Simulation summary

PET-MAD-S 1.6 (machine-learned potential) run on Sr₂TeH₂ (No. 139) finished: volume of the conventional unit cell (10 atoms) = 224.9 Å³
optPBE-vdW run on BiSb₃S₄Se₂ (No. 8) finished: volume of the conventional unit cell = 543.1 Å³, number of atoms in the cell = 20
r2SCAN meta-GGA run on zinc-blende beryllium selenide (No. 216) finished: volume of the conventional unit cell = 137.6 Å³, number of atoms in the cell = 8
r2SCAN meta-GGA run on Pd₃O₂(P₂O₇) (No. 12) finished: volume of the conventional unit cell (28 atoms) = 439.6 Å³, volume per atom = 15.70 Å³
r2SCAN meta-GGA run on KAu₅ (No. 191) finished: volume of the conventional unit cell (6 atoms) = 128.2 Å³, volume per atom = 21.37 Å³
HSE06 hybrid DFT run on MgLaSc2Pt2 (C2/m) finished: volume of the conventional unit cell (12 atoms) = 264.9 Å³
MS1 run on Hf2SnO6 (P-31m) finished: volume of the conventional unit cell = 109.2 Å³, number of atoms in the cell = 9
HSE06 hybrid DFT run on ZnZr₃N (No. 47) finished: volume of the conventional unit cell (Z = 1) = 88.52 Å³
PET-OMat-S (machine-learned potential) run on CoPtAl₂ (No. 26) finished: volume of the conventional unit cell = 111.8 Å³, number of atoms in the cell = 8
r2SCAN+rVV10 run on stannite Cu₂CdSiTe₄ (No. 121) finished: volume of the conventional unit cell (Z = 2) = 441.0 Å³
HSE06 hybrid DFT run on cubic tantalum carbide finished: volume of the conventional unit cell (8 atoms) = 88.06 Å³, volume per atom = 11.01 Å³
DFT (PBEsol) run on Rh2Ni3 (Immm) finished: volume of the conventional unit cell (10 atoms) = 117.0 Å³
r2SCAN meta-GGA run on Na2InBi (Fm-3m) finished: volume of the conventional unit cell = 439.4 Å³, number of formula units Z = 4
PET-OMat-S (machine-learned potential) run on Zr₆Al₂PN (No. 12) finished: volume of the conventional unit cell = 381.6 Å³, number of atoms in the cell = 20
r2SCAN meta-GGA run on NaLi₃Zr₂N₄ (No. 164) finished: volume of the conventional unit cell (20 atoms) = 227.0 Å³
r2SCAN meta-GGA run on Hf₂FeAs₂ (No. 194) finished: volume of the conventional unit cell (Z = 2) = 170.9 Å³
rev-vdW-DF2 run on GaS₂ (No. 2) finished: volume of the conventional unit cell = 132.8 Å³, number of formula units Z = 2
r2SCAN meta-GGA run on BeZnSeTe (No. 156) finished: volume of the conventional unit cell = 90.80 Å³, number of formula units Z = 1, volume per atom = 22.70 Å³
PBE0 run on Zn₇Hf₈VF₄₈ (No. 148) finished: volume of the conventional unit cell (hexagonal axes) = 3156 Å³, number of atoms in the cell = 192
PET-MAD-S 1.6 (machine-learned potential) run on Tl₂SrSnTe₄ (No. 121) finished: volume of the conventional unit cell = 573.9 Å³, number of formula units Z = 2
DFT (PBEsol) run on Co₃ZnH (No. 123) finished: volume of the conventional unit cell = 45.70 Å³, number of atoms in the cell = 5, volume per atom = 9.140 Å³
HSE06 hybrid DFT run on CsGaSe₂ (No. 15) finished: volume of the conventional unit cell = 576.1 Å³, number of atoms in the cell = 16
HSE06 hybrid DFT run on magnesium tin nitride (No. 26) finished: volume of the conventional unit cell = 110.2 Å³, number of formula units Z = 2
MS-B86bl run on ZnSiAsP (No. 24) finished: volume of the conventional unit cell = 326.3 Å³, number of formula units Z = 4, volume per atom = 20.40 Å³
SevenNet-l3i5 (machine-learned potential) run on GaInO₃ (No. 155) finished: volume of the conventional unit cell (hexagonal axes) = 349.4 Å³, number of atoms in the cell = 30
HISS run on Au3AgBi2In2 (Pmmm) finished: volume of the conventional unit cell = 177.9 Å³, number of formula units Z = 1
r2SCAN meta-GGA run on NaMgAs (No. 216) finished: volume of the conventional unit cell = 274.0 Å³, number of formula units Z = 4
r2SCANh run on BaWON₂ (No. 33) finished: volume of the conventional unit cell = 290.0 Å³, number of atoms in the cell = 20, volume per atom = 14.50 Å³
DFT (PBEsol) run on Ir₂Co₃Rh (No. 25) finished: volume of the conventional unit cell (6 atoms) = 73.47 Å³
r2SCAN meta-GGA run on zinc sulfide (No. 156) finished: volume of the conventional unit cell = 313.2 Å³, number of formula units Z = 8
HSE06 hybrid DFT run on PbZnTe₂ (No. 156) finished: volume of the conventional unit cell (Z = 2) = 293.9 Å³
revPBE run on inverse perovskite Ba₃PbO finished: volume of the conventional unit cell (5 atoms) = 174.4 Å³, volume per atom = 34.87 Å³